Simulation summary

According to DFT-r2SCAN, SrAg4Sn2 (P42/mnm) has a ΔE_hull of 71 meV atom⁻¹, an atomisation energy per atom of 3.03 eV/atom, a N(E_F) of 0.49 per eV per atom, a Sommerfeld parameter γ from the bare DOS at E_F of 8.05 mJ/(mol K²), a ρ of 7.88 g cm⁻³ and a formation enthalpy with spin-orbit coupling of -0.201 eV/atom.

According to DFT-r2SCAN, monoclinic ScHfCu (C2/m) has a ΔE_hull of 78 meV atom⁻¹, an atomisation energy per atom of 4.86 eV/atom, a N(E_F) of 0.75 per eV per atom, a Sommerfeld parameter γ from the bare DOS at E_F of 5.28 mJ/(mol K²), a ρ of 8.38 g cm⁻³ and a formation enthalpy with spin-orbit coupling of -0.104 eV/atom.

According to DFT-r2SCAN, tetragonal HfV4Mn5 (P4/mmm) has a ΔE_hull of 28 meV atom⁻¹, an atomisation energy per atom of 4.30 eV/atom, a N(E_F) of 0.64 per eV per atom, a Sommerfeld parameter γ from the bare DOS at E_F of 15.1 mJ/(mol K²), a ρ of 7.65 g cm⁻³ and a formation enthalpy with spin-orbit coupling of -0.187 eV/atom.

According to DFT-r2SCAN, orthorhombic Ti3Mn4Si4 (Immm) has a ΔE_hull of 90 meV atom⁻¹, an atomisation energy per atom of 4.67 eV/atom, a N(E_F) of 0.38 per eV per atom, a Sommerfeld parameter γ from the bare DOS at E_F of 9.9 mJ/(mol K²) and a ρ of 5.22 g cm⁻³.

At the DFT-r2SCAN level, orthorhombic Ca3Ir2Si3 (Cmcm) shows a ΔE_hull of 71 meV atom⁻¹, an atomisation energy per atom of 5.09 eV/atom, a N(E_F) of 0.48 per eV per atom, a Sommerfeld parameter γ from the bare DOS at E_F of 9.12 mJ/(mol K²), a ρ of 5.94 g cm⁻³ and a formation enthalpy with spin-orbit coupling of -0.766 eV/atom.

At the DFT-r2SCAN level, orthorhombic La2Ni3Ga5 (Ibam) shows a ΔE_hull of 18 meV atom⁻¹, an atomisation energy per atom of 4.22 eV/atom, a N(E_F) of 0.47 per eV per atom, a Sommerfeld parameter γ from the bare DOS at E_F of 11.1 mJ/(mol K²) and a ρ of 7.48 g cm⁻³.

At the DFT-r2SCAN level, AgCuO2 (C2/m) shows a ΔE_hull of 28 meV atom⁻¹, an atomisation energy per atom of 3.59 eV/atom, a N(E_F) of 0.15 per eV per atom, a Sommerfeld parameter γ from the bare DOS at E_F of 1.44 mJ/(mol K²) and a ρ of 7.03 g cm⁻³.

At the DFT-r2SCAN level, AgAl2 (P-3m1) shows a ΔE_hull of 4 meV atom⁻¹, an atomisation energy per atom of 3.38 eV/atom, a N(E_F) of 0.24 per eV per atom, a Sommerfeld parameter γ from the bare DOS at E_F of 1.71 mJ/(mol K²) and a ρ of 5.47 g cm⁻³.

According to DFT-r2SCAN, hexagonal La3RhCu2In3 (P-62m) has a ΔE_hull of 42 meV atom⁻¹, an atomisation energy per atom of 4.13 eV/atom, a N(E_F) of 0.81 per eV per atom, a Sommerfeld parameter γ from the bare DOS at E_F of 17.28 mJ/(mol K²) and a ρ of 7.78 g cm⁻³.

According to DFT-r2SCAN, Y2CoPdGe4 (Amm2) has a ΔE_hull of 30 meV atom⁻¹, an atomisation energy per atom of 4.76 eV/atom, a N(E_F) of 0.38 per eV per atom, a Sommerfeld parameter γ from the bare DOS at E_F of 7.12 mJ/(mol K²) and a ρ of 7.12 g cm⁻³.

According to DFT-r2SCAN, tetragonal Ti2MnNiPt2Al2 (P-4m2) has a ΔE_hull of 41 meV atom⁻¹, an atomisation energy per atom of 5.26 eV/atom, a N(E_F) of 0.41 per eV per atom, a Sommerfeld parameter γ from the bare DOS at E_F of 7.68 mJ/(mol K²), a ρ of 9.87 g cm⁻³ and a formation enthalpy with spin-orbit coupling of -0.781 eV/atom.

At the DFT-r2SCAN level, ScCu4Al (F-43m) shows a ΔE_hull of 0.0 meV atom⁻¹, an atomisation energy per atom of 4.17 eV/atom, a N(E_F) of 0.12 per eV per atom, a Sommerfeld parameter γ from the bare DOS at E_F of 1.62 mJ/(mol K²) and a ρ of 6.62 g cm⁻³.

At the DFT-r2SCAN level, hexagonal Nb4InC2O (P-6m2) shows a ΔE_hull of 104 meV atom⁻¹, an atomisation energy per atom of 6.67 eV/atom, a N(E_F) of 0.35 per eV per atom, a Sommerfeld parameter γ from the bare DOS at E_F of 6.56 mJ/(mol K²) and a ρ of 7.96 g cm⁻³.

At the DFT-r2SCAN level, cubic Li15Au4 (I-43d) shows a ΔE_hull of 0.0 meV atom⁻¹, an atomisation energy per atom of 2.31 eV/atom, a N(E_F) of 0.27 per eV per atom, a Sommerfeld parameter γ from the bare DOS at E_F of 12.3 mJ/(mol K²), a ρ of 4.76 g cm⁻³ and a formation enthalpy with spin-orbit coupling of -0.347 eV/atom.

According to DFT-r2SCAN, monoclinic Re3P4 (C2/m) has a ΔE_hull of 0.0 meV atom⁻¹, an atomisation energy per atom of 5.60 eV/atom, a N(E_F) of 0.36 per eV per atom, a Sommerfeld parameter γ from the bare DOS at E_F of 5.95 mJ/(mol K²), a ρ of 11.11 g cm⁻³ and a formation enthalpy with spin-orbit coupling of -0.402 eV/atom.

According to r2SCAN+rVV10, PrBi (P4/mmm) (remark: 4f levels left out) has a ΔE_hull of 258 meV atom⁻¹, a N(E_F) of 0.28 per eV per atom, a Sommerfeld parameter γ from the bare DOS at E_F of 1.32 mJ/(mol K²), a ρ of 9.39 g cm⁻³ and a formation enthalpy with spin-orbit coupling of -0.936 eV/atom. Experimentally, PrBi (NaCl type, Fm-3m) has a formation enthalpy of -47.8 kcal/mol.